Computed values

Ga6Sr in P4/mmm, #123, neutral V_Ga (3-fold site), supercell of 28 atoms | DFT-r2SCAN | density of states within about 0.4 eV of the Fermi energy 0.278 states/eV per atom
In5La3 in Cmcm, #63 | DFT-PBEsol | density of states within about 0.4 eV of the Fermi energy 0.764 states/eV per atom
CoCrHf in Amm2, #38, Fe_Co (next to 2 Co, 4 Cr and 6 Hf), 1 out of 12 | DFT-r2SCAN | density of states within about 0.4 eV of the Fermi energy 1.005 states/eV per atom
AsBi2Te in R-3m, #166, neutral V_Bi, supercell of 32 atoms | DFT-r2SCAN | density of states within about 0.4 eV of the Fermi energy 0.451 states/eV per atom
Ba2GeMg4Sn3 in P-4m2, #115 | HISS | density of states within about 0.4 eV of the Fermi energy 0.221 states/eV per atom
BCo4U in P6/mmm, #191, S_B, 16.7% S-doped | DFT-PBEsol (remark: doubtful) | density of states within about 0.4 eV of the Fermi energy 1.259 states/eV per atom | spin polarisation of the electronic states near the Fermi level -34.27 % | total magnetization of the cell 4.232 μB | highest spin magnetic moment among all atomic sites 1.121 μB
NbSe2 in Cm, #8, Sb_Se (site 2 of 2), 1 out of 24 | rVV10 (remark: doubtful: the cells may differ in a second way, such as a distortion that only some of them made, so their differences needn't come from the stated change) | density of states within about 0.4 eV of the Fermi energy 0.721 states/eV per atom
Ag2CdSe4 in I41/a, #88 | rMS-RPBEl (remark: doubtful: the cell's symmetry or starting geometry may have kept it from a lower structure) | density of states within about 0.4 eV of the Fermi energy 0.324 states/eV per atom
FeIr9V2 in P4/mmm, #123, neutral Vac_Ir (site 2 of 4), supercell of 48 atoms | DFT-r2SCAN (remark: not the ground state) | density of states within about 0.4 eV of the Fermi energy 0.691 states/eV per atom | spin polarisation of the electronic states near the Fermi level 10.66 % | highest spin magnetic moment among all atomic sites 3.332 μB
Ba3FeSn2O9 in P-3m1 | MS1 | density of states within about 0.4 eV of the Fermi energy 0.094 states/eV per atom | spin polarisation of the electronic states near the Fermi level 96.68 % | highest spin magnetic moment among all atomic sites 3.486 μB
ScAgAl in Amm2 | optB88-vdW | density of states within about 0.4 eV of the Fermi energy 0.709 states/eV per atom
I3Ru in P63/mcm, #193 | vdW-DF-cx (remark: doubtful: the cell's symmetry or starting geometry may have kept it from a lower structure) | density of states within about 0.4 eV of the Fermi energy 0.921 states/eV per atom
C3Hf8N3 in P-1, #2, neutral V_Hf (site 2 of 5), supercell of 28 atoms | DFT-r2SCAN | density of states within about 0.4 eV of the Fermi energy 0.354 states/eV per atom
TiIr3O8 in R-3, Cl substituting for O (next to 3 Ir), 1 in 16 | DFT-PBEsol | density of states within about 0.4 eV of the Fermi energy 0.482 states/eV per atom
Lu3ScNi2Ga2 in I4mm | DFT-PBEsol | density of states within about 0.4 eV of the Fermi energy 0.567 states/eV per atom | Sc2NiGa–Lu2NiGa mixing energy (P4/mmm endmembers as reference) 5.771 meV/atom
MnNi4Si6 in I-42m | r2SCAN+rVV10 | density of states within about 0.4 eV of the Fermi energy 0.332 states/eV per atom | spin polarisation of the electronic states near the Fermi level -9.26 % | highest spin magnetic moment among all atomic sites 3.958 μB